DFT results

- Ag2GeTe2S [Cmc21]: r²SCAN+rVV10 mean electron mass 0.12 m_e